Simulation summary

r²SCAN+rVV10 gives shandite Rh3Sn2S2 (space group R-3m, no. 166) (remark: the magnetic order is undecided) a largest atomic magnetic moment of 0.14 μ_B, a μ_0M_s of 0.05 T, an absolute value of the spin polarization at E_F of 5 % and an energy advantage of parallel spin alignment over the best alternative arrangement of 3 meV per magnetic atom.
r²SCAN with HSE06 band edges predicts that O vacancy in Bi25GaO39 (space group P1) (site 1a at 0.97 0.59 0.1, in the growth that favours it most) (remark: further charges may be stable) has a formation energy (charge +2, Fermi level at VBM) of -3.18 eV, a formation energy (charge +1, Fermi level at VBM) of -0.24 eV and a formation energy (charge 0, Fermi level at VBM) of 2.06 eV.
r²SCAN with HSE06 band edges gives an O vacancy in CeHf3O8 (space group P-1, no. 2) (lattice site 2i, frac. coords [0.07, 0.98, 0.62]) (remark: further charges may be stable) a ZPL for capture of a valence-band hole (initial charge state +1) of 2.71 eV, a Franck–Condon relaxation energy on hole trapping by the +1 charge state of 0.33 eV, an average phonon energy for hole capture in charge state +1 of 72 meV, a Huang–Rhys factor (lower bound) for hole capture in the +1 charge state of 4.6, a classical barrier ΔE_b for non-radiative hole capture in the +1 charge state of 4.25 eV and an E_em (radiative h⁺ capture, initial charge +1) of 2.38 eV.
PBEsol gives Cd3BAsO3 (space group P63/mmc, no. 194) a modulus of rigidity (Hill average) of 28.38 GPa, an E_VRH of 75.86 GPa, an elastic constant C11 of 151.0 GPa, an elastic constant C12 of 75.88 GPa, an elastic constant C13 of 39.56 GPa and an elastic constant C33 of 106.5 GPa.
HSE06+BSE predicts that Ba2MgF6 (space group I4/mmm) (+0.75% shear strain between [001] and [100]) has an E_b^exc of the direct-exciton ground state of 1.314 eV and a 589 nm refractive index with excitonic contributions included of 1.621.
r²SCAN+rVV10 predicts that InSb3Te6 (space group P21/m, no. 11) has a C11 of 37.5 GPa, a C12 of 15.5 GPa, a C13 of 21.9 GPa, a C22 of 70.0 GPa, a C23 of 19.0 GPa and a C33 of 32.4 GPa.
r2SCAN predicts that AgGaGeSe4 (space group I-4, no. 82) (uniaxial [100] strain of +2.4%, laterally clamped) (remark: without LO-TO splitting) has a top zone-centre optical mode of 268 1/cm.
HSE06 + SOC gives mobile electrons in Sr6Te3SeS2 (space group C2/m, no. 12) a S at carrier concentration 1e+18 cm⁻³ and T = 600 K of -575 uV/K, a S at carrier concentration 1e+19 cm⁻³ and T = 600 K of -378 uV/K, a S at carrier concentration 1e+20 cm⁻³ and T = 600 K of -189 uV/K and a S at carrier concentration 1e+21 cm⁻³ and T = 600 K of -51 uV/K.
r2SCAN gives CuSn4 (space group P4/mmm, no. 123) a calculated energy gap including spin-orbit interaction of 0.00 eV.
r2SCAN gives Lu on Hf's site next to interstitial Cu in monoclinic HfO2 (space group P21/c) a (+2/+1) defect level above the top of the valence band of 0.56 eV, a (+1/0) defect level above the top of the valence band of 1.94 eV and a (0/-2) defect level above the top of the valence band of 4.19 eV.
r2SCAN gives Ti2CoS3 (space group P6322) (remark: not the ground state) a ΔE_f of -1.25 eV atom⁻¹.
r²SCAN+rVV10 shifted to the HSE06 gap gives RbCdSbBr6 (space group P312, no. 149) an index of refraction at 589 nm for light polarized perpendicular to the c-axis of 2.12 and a RI at 589 nm (along c) of 2.08.
r2SCAN gives AgCuNi2F8 (space group Cmmm, no. 65) a magnetization M of 0.17 μB/atom.
MACE-MPA-0 (machine-learned potential) predicts that Cu4Rh2TiAl5 (space group I4/mmm, no. 139) has an incompressibility of 145 GPa.
LDA gives Au2AgAl (space group Cmmm, no. 65) a volume per atom of 16.1 Å³/atom.
r²SCAN+rVV10 gives La4AuSe2S (space group P2/m) a V_zz at the S nucleus of 0.81 ×10²¹ V/m², an asymmetry parameter η of the S EFG tensor of 0.84, a S quadrupolar coupling magnitude of 1.37 MHz and a highest-frequency S NQR line of 0.759 MHz.
r2SCAN gives AcInO2Se (space group P21/m, no. 11) a per-atom electron population of the occupied In(5s) states of 0.7, a normalized first moment of the occupied In 5s projected density of states about the VBM of -5.20 eV, a per-atom electron population of the occupied In(5p) states of 0.9, a normalized first moment of the occupied In 5p projected density of states about the VBM of -3.43 eV, a per-atom electron population of the occupied Ac(6d) states of 1.2 and a normalized first moment of the occupied Ac 6d projected density of states about the VBM of -2.69 eV.
AMSET without the carriers' screening of phonons (r²SCAN's bands fitted to HSE06's, with spin-orbit coupling) gives wurtsalt ZnZrN2 a p-type carrier mobility at 600 K computed with AMSET of 21 cm² V⁻¹ s⁻¹, an AMSET-calculated p-type power factor maximized over carrier concentration at 600 K of 9.5 μW/(cm K²), an AMSET thermopower at 600 K for 10¹⁹ cm⁻³ hole doping of 362 uV/K, a maximum p-type thermoelectric figure of merit at 600 K (assumed κ_L) of 0.42, a hole mobility μ_h at 600 K along the second-highest-mobility axis (AMSET) of 27 cm² V⁻¹ s⁻¹ and an intrinsic hole–polar-phonon scattering rate at 600 K of 119.8 per ps.
SevenNet-l3i5 (machine-learned potential) gives NbSb6O12 (space group R-3, no. 148) a volume per atom of 16.6 Å³/atom.
r²SCAN+SOC predicts that a La-on-Ca substitution in Ca2MgCu4Si3 (space group C222, no. 21) (1 out of 6) has an average DOS within approximately ±0.4 eV of the Fermi level of 0.397 states/eV per atom.
Measurements on CdS (wurtzite, P63mc) find a surface electron affinity of 4.73 eV. r²SCAN+rVV10 predicts that the (10-10) surface of CdS (space group P63mc) (ending in CdS over CdS, from the bulk band edges) has an E_vac − E_CBM of 5.04 eV.
r2SCAN predicts that Fr2ZnCdAs2 (space group P-6m2) (2 + 2 superlattice) has an incompressibility of 29 GPa.
r2SCAN predicts that BaIn6 (space group Cmcm, no. 63) has a ΔE_f of -0.33 eV atom⁻¹.
PBEsol predicts that ZnMn4S2Te3 (space group R3m, no. 160) (in the ZnCd4S2Te3 lattice) has a calculated bandgap energy of 0.00 eV.
r2SCAN predicts that YNi3Al2 (space group P6/mmm, no. 191) has an unscreened plasma frequency of 4.25 eV, an rms Fermi velocity ⟨v_F²⟩^(1/2) of 4.55 ×10⁵ m/s, a resistivity–mean free path product (ρλ) of 14.3 ×10⁻¹⁶ Ω m², a lowest free-carrier plasma energy of 1.93 eV, a max. plasma freq. of 6.84 eV and a ρ × λ (best axis) of 6.02 ×10⁻¹⁶ Ω m².
r2SCAN gives Sr4Cu2Au5 (space group P2/m, no. 10) a bare intraband plasma frequency ħω_p of 3.72 eV, a lowest unscreened intraband plasma energy over electric-field directions of 3.30 eV, a position of the lowest plasmon resonance of 7.96 eV, a −ε′/ε″ (633 nm) of 0.35, an opaque-surface solar absorptance α_sol of 43 % and a T_lum (film thickness 10 nm) of 39 %.
r2SCAN predicts that the Ta3O7F(100) surface (space group Cmmm, no. 65) (top layer 2 O, then Ta3O3F) has an outward relaxation of surface O atoms relative to the slab center of -0.09 Å.
r2SCAN gives CrV2CN2 (space group Fmmm) (+0.5% biaxial strain in the (001) plane) (remark: doubtful) a volume per atom of 8.9 Å³/atom.
HSE06 predicts that SrCaMgSi2O7 (space group P21, no. 4) has a calculated min. direct gap of 6.67 eV and a calculated energy gap including spin-orbit interaction of 6.31 eV.
PBEsol predicts that Li4CuCl5 (space group R3m) has a mean clamped-ion dielectric constant of 2.948 and a directionally averaged long-wavelength refractive index of 1.717.
r²SCAN+rVV10 gives amorphous As42Te39Se19 (remark: a learned potential made the glass) a high-frequency dielectric constant of 15.1 and a static permittivity ε_s of 23.6.
r²SCAN+rVV10 predicts that a Mg(10-10)/GeAsSe(001) stack has a shortest film–substrate distance of 2.51 Å and an interface dipole of -1.02 eV.